Simulation summary

crystal	method	remark	result
hexagonal CuS (0001)/α-W (111)	r2SCAN+rVV10	-	work of interfacial separation 3.78 J m-2; shortest nearest-neighbor distance across the interface 2.22 Å; contact potential difference Φ(CuS) − Φ(W) -0.33 eV
Zn (0001)–TiO2 (101) (anatase type) interface	r2SCAN+rVV10	this method failed a lab check: a work of adhesion's change between two substrates	work of separation (WoS) 0.59 J m-2; metal–substrate work of adhesion Wa (not exceeding 2σ_metal) 0.59 J m-2; Young's contact angle 89 deg
tetragonal CdGeAs2 (110)/tetragonal CuInSe2 (110)	r2SCAN+rVV10	-	work of interfacial separation 1.18 J m-2; shortest nearest-neighbor distance across the interface 2.36 Å; interface dipole -0.117 eV
Cu(111) on C-ended MoC(0001) (tungsten carbide structure)	r2SCAN+rVV10	-	work of separation (WoS) 4.50 J m-2; metal–substrate work of adhesion Wa (not exceeding 2σ_metal) 3.71 J m-2; Young's contact angle 0 deg; equilibrium interfacial distance d0 1.48 Å
tetragonal Sn (101)/cubic LaPd3 (111), coincidence cell 3	r2SCAN+rVV10	-	work of interfacial separation 2.14 J m-2; shortest nearest-neighbor distance across the interface 2.65 Å; contact potential difference Φ(Sn) − Φ(LaPd3) 0.395 eV
rhombohedral Y2C (0001)/cubic TaN (100)	r2SCAN+rVV10	-	work of interfacial separation 2.34 J m-2; shortest nearest-neighbor distance across the interface 2.46 Å; contact potential difference Φ(Y2C) − Φ(TaN) 0.899 eV
P42/mnm MgF2(100) on I4/mmm SrO2(001)	r2SCAN+rVV10	-	work of interfacial separation 0.25 J m-2; shortest nearest-neighbor distance across the interface 2.48 Å; interface dipole 0.07 eV
cubic RbHgF3 (110)/cubic LaAlO3 (110)	r2SCAN+rVV10	-	work of interfacial separation 1.69 J m-2; shortest nearest-neighbor distance across the interface 1.84 Å; interface dipole -1.02 eV
hexagonal Ru7B3 (10-10)/trigonal AgScSe2 (10-12)	r2SCAN+rVV10	this method failed a lab check: work of separation	work of interfacial separation 2.22 J m-2
Im-3m Ra(100) on P-4m2 AlGaAs2(001) [zincblende (100)]	r2SCAN+rVV10	this method failed a lab check: work of separation	work of interfacial separation 1.44 J m-2
tetragonal InGaSb2 (100) [zincblende (110)]/hexagonal CdS (10-10)	r2SCAN+rVV10	-	work of interfacial separation 0.419 J m-2; shortest nearest-neighbor distance across the interface 2.55 Å; interface dipole -0.406 eV
cubic TaN (100)/hexagonal MgTe (10-10)	r2SCAN+rVV10	this method failed a lab check: work of separation	work of interfacial separation 0.87 J m-2